Within DFT (r2SCAN), AgSe2 (Pnnm) is found to have a cell volume V of 141.2 Å³ and a number of formula units Z of 2.